Simulation summary

DFT (PBEsol) gives BaNaNiF6 (C2) a volume of the conventional unit cell of 280.1 Å³ and a number of atoms in the cell of 18.
rev-vdW-DF2 predicts that BaIrSn2 (Cmcm) has a unit cell volume (Z = 4) of 422.6 Å³.
DFT (PBE) gives AsIn₃Sb₂ (P3m1, no. 156) a unit cell volume of 410.3 Å³ and a number of atoms in the cell of 12.
DFT (r2SCAN) gives Ca₂Cu₂Sn₃ (Cmcm, no. 63) a unit-cell volume of 646.2 Å³ and a number of formula units Z of 4.